First-principles data

Crystal	Symmetry	Case	lab value	Method	Remark	Result
monoclinic HfMo$_2$O$_8$	C2/c	Hf interstitial (Hf$_{i}$)	-	DD-RSH-CAM	-	transition level above valence band (0/-2) 4.42 eV; transition level below conduction band (0/-2) 1.13 eV
chalcopyrite CuInSe2	I-42d	interstitial H	-	r2SCAN with HSE06 band edges	-	transition level above valence band (+1/0) 0.75 eV; transition level below conduction band (+1/0) 0.01 eV
antifluorite K2PtCl6	Fm-3m	interstitial Pt	-	DFT-HSE06	-	transition level above valence band (+4/+2) 0.27 eV; transition level below conduction band (+4/+2) 2.80 eV; transition level above valence band (+2/+1) 1.77 eV; transition level below conduction band (+2/+1) 1.29 eV; transition level above valence band (+1/0) 2.50 eV; transition level below conduction band (+1/0) 0.57 eV
delafossite CuGaO$_2$	R$\bar{3}$m	O interstitial (O$_{i}$)	-	r2SCAN with HSE06 band edges	-	transition level above valence band (+1/0) 0.78 eV; transition level below conduction band (+1/0) 1.67 eV; transition level above valence band (0/-1) 1.88 eV; transition level below conduction band (0/-1) 0.57 eV
AlGa$_3$P$_4$	P$\bar{4}$3m	O-on-P substitution (O$_{P}$)	-	DFT-HSE06	-	transition level above valence band (+1/0) 1.33 eV; transition level below conduction band (+1/0) 0.96 eV; transition level above valence band (0/-1) 1.68 eV; transition level below conduction band (0/-1) 0.62 eV
alpha-N$_4$Si$_3$	-	Zn-on-Si substitution (Zn$_{Si}$), Wyckoff 6c, x = 0.09, y = 0.83, z = 0.29	-	r2SCAN with HSE06 band edges	further charges may be stable	transition level above valence band (-1/-2) 1.97 eV; transition level below conduction band (-1/-2) 4.17 eV
Al$_5$C$_3$N	P6$_3$/mmc	Si-on-N substitution (Si$_{N}$)	-	DFT-HSE06	further charges may be stable	transition level above valence band (+3/+2) 0.79 eV; transition level below conduction band (+3/+2) 1.53 eV; transition level above valence band (+2/+1) 0.83 eV; transition level below conduction band (+2/+1) 1.48 eV; transition level above valence band (+1/-1) 1.92 eV; transition level below conduction band (+1/-1) 0.39 eV
O$_6$Sb$_2$Zn	P4$_2$/mnm	Li-on-Zn substitution (Li$_{Zn}$)	-	DFT-HSE06	further charges may be stable	transition level above valence band (0/-1) 0.35 eV; transition level below conduction band (0/-1) 2.42 eV
24R-CSi	-	Al-on-C substitution (Al$_{C}$), 3a site at (0, 0, 0.24)	CSi (4H, P63mc): defect level above the valence band = 191 meV (for Al, acceptor, cubic site, photoluminescence); CSi (6H, P63mc): defect level above the valence band = 0.257 eV (for Al, acceptor, optical ionisation energy)	DFT-HSE06	further charges may be stable	transition level above valence band (0/-1) 2.16 eV; transition level below conduction band (0/-1) 0.45 eV
wurtzite GaSb	P6$_3$mc	Sn-on-Ga substitution (Sn$_{Ga}$)	-	r2SCAN+rVV10 with HSE06 band edges	-	transition level above valence band (+1/0) 0.73 eV; transition level below conduction band (+1/0) 0.01 eV
parawollastonite (CaSiO3)	P21/c	interstitial H	-	DD-RSH-CAM	-	transition level above valence band (+1/-1) 6.39 eV; transition level below conduction band (+1/-1) 2.73 eV
MgS$_5$Zn$_4$	P3m1	Al-on-Zn substitution (Al$_{Zn}$), Wyck. 1b, frac. coords. 1/3 2/3 0.7	-	r2SCAN with HSE06 band edges	-	transition level above valence band (+1/0) 3.40 eV; transition level below conduction band (+1/0) 0.05 eV
N$_{10}$Si$_7$Sr	Pc	S-on-N substitution (S$_{N}$), 2a site at (0.2, 0.16, 0.33)	-	r2SCAN with HSE06 band edges	-	transition level above valence band (+1/-1) 3.66 eV; transition level below conduction band (+1/-1) 1.67 eV
Nb$_2$O$_9$Sr$_4$	P6$_3$/m	Mn-on-Nb substitution (Mn$_{Nb}$)	-	DFT-HSE06	-	transition level above valence band (+1/0) 0.61 eV; transition level below conduction band (+1/0) 4.81 eV; transition level above valence band (0/-1) 1.30 eV; transition level below conduction band (0/-1) 4.12 eV; transition level above valence band (-1/-2) 3.91 eV; transition level below conduction band (-1/-2) 1.50 eV
Ca$_2$S$_5$Sb$_2$	P2$_1$/c	Sn-on-Sb substitution (Sn$_{Sb}$), 4e site (0.12, 0.74, 0.57)	-	DFT-HSE06	-	transition level above valence band (+1/0) 0.33 eV; transition level below conduction band (+1/0) 1.81 eV; transition level above valence band (0/-1) 0.68 eV; transition level below conduction band (0/-1) 1.47 eV
Al$_4$CaS$_7$	Pmn2$_1$	antisite Al on the S sublattice (Al$_{S}$), 4b site (0.24, 0.82, 0.35)	-	r2SCAN with HSE06 band edges	further charges may be stable	transition level above valence band (+3/+1) 1.92 eV; transition level below conduction band (+3/+1) 2.60 eV; transition level above valence band (+1/-1) 2.81 eV; transition level below conduction band (+1/-1) 1.71 eV; transition level above valence band (-1/-2) 3.98 eV; transition level below conduction band (-1/-2) 0.53 eV
Ba(OH)I	Pnma	I vacancy	-	DFT-HSE06	-	transition level above valence band (+1/0) 4.03 eV; transition level below conduction band (+1/0) 1.25 eV; transition level above valence band (0/-1) 4.84 eV; transition level below conduction band (0/-1) 0.43 eV
AsCdInS	R3m	Li-on-Cd substitution (Li$_{Cd}$)	-	DFT-HSE06	-	transition level above valence band (0/-1) 0.04 eV; transition level below conduction band (0/-1) 0.88 eV
B$_6$O$_{13}$Zn$_4$	I$\bar{4}$3m	Li-on-Zn substitution (Li$_{Zn}$)	-	DFT-HSE06	further charges may be stable	transition level above valence band (0/-1) 0.85 eV; transition level below conduction band (0/-1) 4.63 eV
Ba$_4$N$_4$Ti	P$\bar{1}$	K-on-Ba substitution (K$_{Ba}$), Wyck. 2i, x/a = 0.25, y/b = 0.73, z/c = 0.46	-	DFT-HSE06	-	transition level above valence band (0/-1) 0.02 eV; transition level below conduction band (0/-1) 1.65 eV
CuPt-ordered InGaP2	R3m	O on P's site, site 3a at 0 0 0.62	-	r2SCAN with HSE06 band edges	-	transition level above valence band (+1/0) 1.17 eV; transition level below conduction band (+1/0) 0.32 eV; transition level above valence band (0/-1) 1.21 eV; transition level below conduction band (0/-1) 0.28 eV
GeMgN$_2$	Cm	vacancy on the Ge sublattice (V$_{Ge}$), 2a site at (0.75, 0, 0.27)	-	r2SCAN with HSE06 band edges	further charges may be stable	transition level above valence band (+2/+1) 0.19 eV; transition level below conduction band (+2/+1) 2.57 eV; transition level above valence band (+1/0) 0.50 eV; transition level below conduction band (+1/0) 2.25 eV; transition level above valence band (0/-1) 1.83 eV; transition level below conduction band (0/-1) 0.93 eV
As$_2$Zn	P2$_1$/c	O-on-As substitution (O$_{As}$), 4e site (0.07, 0.74, 0.89)	-	r2SCAN with HSE06 band edges	-	transition level above valence band (+1/0) 0.04 eV; transition level below conduction band (+1/0) 0.88 eV; transition level above valence band (0/-1) 0.35 eV; transition level below conduction band (0/-1) 0.56 eV
CuP$_3$Si$_2$	Cc	Al-on-Si substitution (Al$_{Si}$), 4a site at (0.01, 0.25, 0.5)	-	DFT-HSE06	-	transition level above valence band (0/-1) 0.05 eV; transition level below conduction band (0/-1) 0.93 eV